DFT results

Q: What does MACE-MPA-0 (machine-learned potential) give for Pb3SnSeTe3 (space group R3m, #160)?
A: The elastic stiffness constant C44 is 24.24 GPa, the Poisson's ratio (Voigt–Reuss–Hill average) is 0.282, the polycrystalline longitudinal sound velocity is 2.844 km/s, the shear sound speed (polycrystalline) is 1.568 km/s and the ΘD (elastic) is 161.5 K.